Crystal & Space group & Functional & Calculated band gap [eV] \\
\hline
tetragonal ZnRu3Si2 & P4/mmm & optB88-vdW & 0.00 \\
Rb2PdAs2 & Cmcm & HSE06 & 1.58 \\
rhombohedral UAc3Na3S8 & R-3m & HSE06 & 2.69 \\
HfW2N3 & R32 & HSE03+SOC & 0.00 \\